First-principles data

hexagonal Li<sub>3</sub>Sb by DFT-PBEsol -> lowest zone-center optical phonon frequency (negative if imaginary) 54.77 cm-1
GaAlN2 [P4/mmm] by DFT-PBEsol -> lowest zone-center optical phonon frequency (negative if imaginary) 223.4 cm-1, isotropic average of the lattice thermal conductivity tensor at 300 K 25.48 W m⁻¹ K⁻¹, κ<sub>L</sub> (⊥ c, 300 K) 27.15 W m⁻¹ K⁻¹, c-axis lattice thermal conductivity at 300 K 22.14 W m⁻¹ K⁻¹, isotropic average of the lattice thermal conductivity tensor at 300 K in the absence of isotopic disorder 25.62 W m⁻¹ K⁻¹
cubic NbC, (001) in-plane biaxial strain of +2.4% by DFT-PBEsol -> lowest zone-center optical phonon frequency (negative if imaginary) 463.5 cm-1
NiCuAl [I4mm] by DFT-PBEsol -> lowest zone-center optical phonon frequency (negative if imaginary) 205.6 cm-1
hcp Y [P6<sub>3</sub>/mmc] by AM05 -> lowest zone-center optical phonon frequency (negative if imaginary) 89.31 cm-1
Ca<sub>2</sub>N [R-3m], (0001) in-plane biaxial strain of +0.75% by PET-OMAD-S (machine-learned potential) -> lowest zone-center optical phonon frequency (negative if imaginary) 174.5 cm-1
GaAlP<sub>2</sub> [P-4m2] by DFT-PBEsol -> lowest zone-center optical phonon frequency (negative if imaginary) 116.5 cm-1, isotropic average of the lattice thermal conductivity tensor at 300 K 47.04 W m⁻¹ K⁻¹, κ<sub>L</sub> (⊥ c, 300 K) 50.20 W m⁻¹ K⁻¹, c-axis lattice thermal conductivity at 300 K 40.72 W m⁻¹ K⁻¹, isotropic average of the lattice thermal conductivity tensor at 300 K in the absence of isotopic disorder 48.13 W m⁻¹ K⁻¹
TiNbMo<sub>2</sub> [Fm-3m] by MACE-MPA-0 (machine-learned potential) -> lowest zone-center optical phonon frequency (negative if imaginary) 160.1 cm-1
TiMo<sub>3</sub> [P2/m] by DFT-PBEsol -> lowest zone-center optical phonon frequency (negative if imaginary) 185.7 cm-1, EPC constant λ 0.443, electron mean free path at 300 K 8.271 nm
zinc-blende ZnSe [F-43m], (001) in-plane biaxial strain of +2.4% by DFT-PBE -> lowest zone-center optical phonon frequency (negative if imaginary) 202.8 cm-1
In<sub>2</sub>SeS [P-6m2] by PET-OMat-S+D3(BJ) (machine-learned potential) -> lowest zone-center optical phonon frequency (negative if imaginary) 18.60 cm-1
anti-NiAs-type NbN, (0001) in-plane biaxial strain of +2% by PET-MAD-S 1.6 (machine-learned potential) -> lowest zone-center optical phonon frequency (negative if imaginary) 157.3 cm-1
Ba<sub>2</sub>N [R-3m], (0001) in-plane biaxial strain of +3% by DFT-PBEsol -> lowest zone-center optical phonon frequency (negative if imaginary) 57.78 cm-1
HfTiGe<sub>2</sub> [P4/mmm] by PET-OMat-S (machine-learned potential) -> lowest zone-center optical phonon frequency (negative if imaginary) 79.34 cm-1
ZrWC [P3m1] by DFT-PBEsol -> lowest zone-center optical phonon frequency (negative if imaginary) 132.4 cm-1
Nb2WCN2 [P-6m2] by DFT-PBEsol -> lowest zone-center optical phonon frequency (negative if imaginary) 136.2 cm-1, basal-plane ρ<sub>e</sub>-ph at 300 K 25.76 micro-ohm cm, phonon-limited electrical resistivity ρ<sub>c</sub> at 300 K 173.9 micro-ohm cm, EPC constant λ 0.239, electron mean free path at 300 K 7.975 nm
KSe<sub>3</sub>Br [R3m] by DFT-PBE -> lowest zone-center optical phonon frequency (negative if imaginary) -31.93 cm-1
PtCu3 [Pm-3m], +1.5% biaxial strain in the (111) plane, other dimensions held by DFT-PBEsol -> lowest zone-center optical phonon frequency (negative if imaginary) 132.4 cm-1
Ba<sub>2</sub>Zn<sub>3</sub>As<sub>2</sub>O<sub>2</sub> [I4/mmm] by SevenNet-0 (machine-learned potential) -> lowest zone-center optical phonon frequency (negative if imaginary) 52.36 cm-1
C15 ZrV<sub>2</sub> [Fd-3m] by DFT-PBEsol -> lowest zone-center optical phonon frequency (negative if imaginary) 127.7 cm-1
AlB2-type LuB<sub>2</sub> by DFT (LDA) -> lowest zone-center optical phonon frequency (negative if imaginary) 370.1 cm-1
TiNbRu<sub>2</sub> [P4/mmm], -0.75% [110] uniaxial strain by DFT-PBEsol -> lowest zone-center optical phonon frequency (negative if imaginary) 141.4 cm-1
Ba2TiSnO6 [Fm-3m] by DFT-PBEsol -> lowest zone-center optical phonon frequency (negative if imaginary) 120.6 cm-1, average ε<sub>∞</sub> 5.312, polarization-averaged long-wavelength refractive index 2.305, birefringence Δn (n<sub>e</sub> − n<sub>o</sub>) 0.000
Cu<sub>3</sub>Sb [Fm-3m] by DFT-PBEsol -> lowest zone-center optical phonon frequency (negative if imaginary) 84.29 cm-1